Simulation summary

C11H11NO5 [P-1] by r2SCAN+rVV10 => theoretical direct band gap 2.90 eV
Ag2HgSnTe2Se2 [C2] by DFT-HSE06 => theoretical direct band gap 0.45 eV, theoretical band gap including spin-orbit coupling 0.28 eV, theoretical E$_{g}$^dir (with SOC) 0.28 eV
AlCuSi$_{2}$N$_{4}$ [I$\bar{4}$, tetragonal] by DFT-HSE06 => theoretical direct band gap 4.13 eV
MnPbLi$_{3}$O$_{6}$ [P1, triclinic] by DFT-HSE06 => theoretical direct band gap 1.63 eV, theoretical band gap including spin-orbit coupling 1.50 eV
Rb$_{2}$Te [P$\bar{3}$m1, trigonal] by r2SCAN+rVV10 => theoretical direct band gap 2.06 eV
chkalovite (BeNa$_{2}$Si$_{2}$O$_{6}$) by DFT-HSE06 => theoretical direct band gap 6.73 eV, theoretical band gap including spin-orbit coupling 6.73 eV
MgLaCsI$_{6}$ [P312, trigonal] by DFT-HSE06 => theoretical direct band gap 4.20 eV, theoretical band gap including spin-orbit coupling 3.85 eV, theoretical E$_{g}$^dir (with SOC) 3.85 eV
AgNaTe [Pnma, orthorhombic] by DFT-HSE06 => theoretical direct band gap 1.25 eV, theoretical band gap including spin-orbit coupling 1.05 eV
Np$_{3}$YBa$_{4}$O$_{12}$ [C2/m, monoclinic] by DFT-r2SCAN => theoretical direct band gap 0.73 eV, theoretical band gap including spin-orbit coupling 0.50 eV
SnCe$_{2}$Cs$_{3}$S$_{6}$ [C2/m, monoclinic] by DFT-HSE06 => theoretical direct band gap 0.31 eV
CrZnKO$_{4}$F [P$\bar{1}$, triclinic] by DFT-HSE06 => theoretical direct band gap 4.04 eV
Nb$_{3}$K$_{2}$Cl$_{9}$ [C2/m, monoclinic] by r2SCAN+rVV10 => theoretical direct band gap 1.20 eV
BaRhS$_{2}$O$_{8}$ [P$\bar{1}$, triclinic] by DFT-HSE06 => theoretical direct band gap 3.65 eV
AcBiSnO6 [P-31c] by DFT-HSE06 => theoretical direct band gap 3.48 eV, theoretical band gap including spin-orbit coupling 3.38 eV, theoretical E$_{g}$^dir (with SOC) 3.38 eV
GaScCuPN$_{4}$ [I$\bar{4}$, tetragonal] by DFT-HSE06 => theoretical direct band gap 3.74 eV, theoretical band gap including spin-orbit coupling 2.76 eV
rhombohedral ZrPbO$_{3}$ [R3m, rhombohedral] by DFT-HSE06 => theoretical direct band gap 4.18 eV, theoretical band gap including spin-orbit coupling 3.92 eV